First-principles data

ScGa contact to AlAs(001)
functional: r2SCAN with HSE06 band edges
remark: this method failed its lab check
ΦBn: 0.30 eV
ΦBp: 1.70 eV